Calculated properties

wurtzite beryllium sulfide, temperature: 300, carriers: electrons, doping: 19 by r²SCAN → mobility of electrons at 300 K by AMSET along the second-best axis 441 cm²/(V s), share of polar phonons in the pure crystal's scattering of electrons at 300 K 81 %, mobility with 10¹⁹ electrons per cm³ at 300 K by AMSET 117 cm²/(V s), conductivity with 10¹⁹ electrons per cm³ at 300 K by AMSET 187 S/cm, peak figure of merit with electrons at 300 K for an assumed lattice 0.32, electrons' deformation potential 3.2 eV
InScRb₂O₄ (#10), temperature: 300, carriers: electrons, doping: 19 by r²SCAN → mobility of electrons at 300 K by AMSET along the second-best axis 86 cm²/(V s), share of polar phonons in the pure crystal's scattering of electrons at 300 K 97 %, rate at which polar phonons scatter electrons in the pure crystal at 300 K 56.6 per ps, electrons' deformation potential 4.6 eV, electronic permittivity, as AMSET was given it 3.7, static permittivity, as AMSET was given it 14.7